* rhombohedral PdAl: r²SCAN DOS(E_F) 0.21 per eV per atom
* La2Rh3Ge (space group R-3m): r²SCAN DOS(E_F) 0.47 per eV per atom
* Rh2CuBi (space group Fm-3m): r²SCAN DOS(E_F) 0.76 per eV per atom
* CaLa7Mn8O24 (space group Pm): r²SCAN+U DOS(E_F) 0.096 per eV per atom
* Ti6CoAl2 (space group P-62m): r²SCAN DOS(E_F) 1.01 per eV per atom
* LaCo2In (space group Pmma): r²SCAN DOS(E_F) 0.71 per eV per atom
* ScZn4Al (space group C2/m): r²SCAN DOS(E_F) 0.29 per eV per atom
* BaCd2SbAs (space group P3m1): r²SCAN+rVV10 DOS(E_F) 0.004 per eV per atom
* LaNiRhGaP (space group P4/nmm): r²SCAN DOS(E_F) 0.78 per eV per atom
* Zr5Cr (space group C2/m): r²SCAN DOS(E_F) 1.31 per eV per atom
* Sr3Cu4Ga4 (space group Immm): r²SCAN DOS(E_F) 0.52 per eV per atom
* CrV3Se8 (space group R-3m): r²SCAN+rVV10 DOS(E_F) 0.56 per eV per atom
* Zr2O (space group P4_2/mnm): r²SCAN DOS(E_F) 0.45 per eV per atom
* NiMn2S4 (space group Fd-3m): r²SCAN DOS(E_F) 0.36 per eV per atom
* La4MgRu (space group F-43m): r²SCAN DOS(E_F) 0.93 per eV per atom
* Sr2Pd4CuSn3 (space group P-4m2): r²SCAN DOS(E_F) 0.47 per eV per atom
* PdPt2As (space group Cmcm): r²SCAN DOS(E_F) 0.33 per eV per atom
* Sr2PtGe (space group P2_1/m): r²SCAN DOS(E_F) 0.25 per eV per atom
* FeCo3Si4 (space group R3): r²SCAN DOS(E_F) 0.23 per eV per atom
* Fe2MoAl (space group P4/mmm): r²SCAN DOS(E_F) 0.67 per eV per atom
* Sc3Pd2Cu (space group P-3m1): r²SCAN DOS(E_F) 0.67 per eV per atom
* AgIn5Ga2 (space group Cmcm): r²SCAN DOS(E_F) 0.40 per eV per atom
* La4Bi2N2Se (space group C2/m): r²SCAN+rVV10 DOS(E_F) 0.23 per eV per atom
* Sc8As3Te4Se (space group R-3m): r²SCAN DOS(E_F) 0.45 per eV per atom
* MgCuAu4Al2 (space group R-3m): r²SCAN DOS(E_F) 0.24 per eV per atom
* AgIn3Bi (space group P2_1/m): r²SCAN+rVV10 DOS(E_F) 0.40 per eV per atom
* La2Ni3Rh (space group R-3m): r²SCAN DOS(E_F) 0.67 per eV per atom
* ScPdZn (space group I4mm): r²SCAN DOS(E_F) 0.37 per eV per atom
* BaCa2Zn3 (space group P4/mmm): r²SCAN DOS(E_F) 0.71 per eV per atom
* Hf3ZrN (space group Cm): r²SCAN DOS(E_F) 0.30 per eV per atom
* Hf2Ni9Ga (space group P4/mmm): r²SCAN DOS(E_F) 0.39 per eV per atom
* Ba6Bi3O (space group Cmc21): r²SCAN+rVV10 DOS(E_F) 0.28 per eV per atom